{"formula": "HfNiZn2", "sg": "F-43m", "xc": "LDA", "unit cell volume (16 atoms) [Å³]": 219.6}
{"formula": "CaLiP", "sg": "P63/mmc", "xc": "rev-vdW-DF2", "unit cell volume (6 atoms) [Å³]": 113.7}
{"formula": "Bi2Hg3", "sg": "P-3m1", "xc": "PBEsol", "remark": "doubtful: it relaxed to a cell whose proportions differ from the given one's by over 8%", "unit cell volume [Å³]": 151.5, "number of atoms in the cell": 5}
{"formula": "TiNb2SiC4", "sg": "P3m1", "xc": "HSE06", "unit cell volume (8 atoms) [Å³]": 102.1, "volume per atom [Å³]": 12.76}
{"formula": "rock salt titanium(IV) carbide", "sg": "Fm-3m", "xc": "r²SCAN", "unit cell volume (Z = 4) [Å³]": 81.27}
{"formula": "IrPt4Se4", "sg": "P2_1/c", "xc": "r²SCAN", "unit cell volume (18 atoms) [Å³]": 336.1}
{"formula": "ordered SnS1.25Se0.75", "sg": "Cm", "xc": "PET-OMat-S (machine-learned potential)", "unit cell volume (24 atoms) [Å³]": 614.1}
{"formula": "CoFeNb10", "sg": "I4/mmm", "xc": "PBEsol", "unit cell volume [Å³]": 389.8, "number of atoms in the cell": 24}
{"formula": "ThCr2Si2-type Co2SmSi2", "xc": "r²SCAN", "unit cell volume [Å³]": 152.3, "number of formula units Z": 2, "volume per atom [Å³]": 15.23}
{"formula": "Ga3CoMn2", "sg": "P4/mmm", "xc": "r²SCAN", "unit cell volume [Å³]": 77.80, "number of formula units Z": 1}
{"formula": "Zn3HgS2Se2", "sg": "Pmm2", "xc": "PBEsol+D3(BJ)", "unit cell volume [Å³]": 176.2, "number of formula units Z": 1, "volume per atom [Å³]": 22.03}
{"formula": "Ba2HfTaO6", "sg": "Fm-3m", "xc": "HSE06", "unit cell volume [Å³]": 562.2, "number of atoms in the cell": 40}
{"formula": "MgZnSe2", "sg": "Pmn21", "xc": "MS1", "remark": "doubtful: it relaxed to a cell whose proportions differ from the given one's by over 8%", "unit cell volume [Å³]": 205.7, "number of atoms in the cell": 8}
{"formula": "TaZrCN", "sg": "R3m", "xc": "PET-OMat-S (machine-learned potential)", "unit cell volume (hexagonal axes) [Å³]": 141.1, "number of atoms in the cell": 12, "volume per atom [Å³]": 11.76}
{"formula": "wurtzite gallium monophosphide", "xc": "MS2", "unit cell volume (4 atoms) [Å³]": 82.88, "volume per atom [Å³]": 20.72}
{"formula": "Sn3GeTe4", "sg": "R3m", "xc": "PET-MAD-S 1.6 (machine-learned potential)", "unit cell volume (hexagonal axes) [Å³]": 770.6, "number of formula units Z": 3}
{"formula": "WNbSe4", "sg": "Cm", "xc": "r2SCAN+rVV10", "unit cell volume (Z = 2) [Å³]": 255.8, "volume per atom [Å³]": 21.32}
{"formula": "SnHgAu2SSe3", "sg": "Cm", "xc": "PBEsol", "unit cell volume (16 atoms) [Å³]": 415.1}
{"formula": "Si2C3", "sg": "I-4m2", "xc": "PBEsol", "unit cell volume [Å³]": 187.7, "number of atoms in the cell": 20}
{"formula": "ZnMgTe2", "sg": "P3m1", "xc": "PET-OMat-S+D3(BJ) (machine-learned potential)", "unit cell volume [Å³]": 366.4, "number of formula units Z": 3, "volume per atom [Å³]": 30.53}
{"formula": "beta-iron tetraphosphide", "xc": "r²SCAN", "unit cell volume (40 atoms) [Å³]": 579.2}
{"formula": "ZrCsBrCl6", "sg": "C2/m", "xc": "r2SCAN+rVV10", "unit cell volume [Å³]": 564.5, "number of atoms in the cell": 18}
{"formula": "GaLaTeSe", "sg": "Pmc2_1", "xc": "PET-OMat-S (machine-learned potential)", "unit cell volume [Å³]": 218.3, "number of formula units Z": 2}
{"formula": "Rh6FeTi", "sg": "P4/mmm", "xc": "r²SCAN", "unit cell volume [Å³]": 109.7, "number of atoms in the cell": 8, "volume per atom [Å³]": 13.71}
{"formula": "chalcopyrite silver selenogallate", "sg": "I-42d", "xc": "PET-MAD-S 1.6 (machine-learned potential)", "unit cell volume (Z = 4) [Å³]": 397.9}
{"formula": "Ru3Ta", "sg": "Pm-3m", "xc": "r²SCAN", "unit cell volume [Å³]": 58.41, "number of formula units Z": 1, "volume per atom [Å³]": 14.60}
{"formula": "CuRbTe", "sg": "Pnma", "xc": "r2SCAN+rVV10", "unit cell volume [Å³]": 402.5, "number of formula units Z": 4}
{"formula": "ferrous tungstate (FeWO4)", "sg": "P-1", "xc": "HSE06", "unit cell volume (Z = 2) [Å³]": 135.0}
{"formula": "trigonal tellurium", "xc": "r²SCAN", "unit cell volume (3 atoms) [Å³]": 108.5}
{"formula": "ordered TaTe1.5S0.5", "sg": "P-3m1", "xc": "r2SCAN+rVV10", "unit cell volume (12 atoms) [Å³]": 307.3, "volume per atom [Å³]": 25.61}
{"formula": "ordered In0.5Al0.25Ga0.25P", "sg": "Cm", "xc": "r²SCAN", "unit cell volume (16 atoms) [Å³]": 366.6}
{"formula": "Ir2CaSi2", "sg": "I4/mmm", "xc": "r²SCAN", "unit cell volume [Å³]": 166.7, "number of formula units Z": 2}